* monoclinic CsLiMgH4 in Pm: DFT (r2SCAN) unit-cell volume (56 atoms) 851.8 Å³, volume per atom 15.21 Å³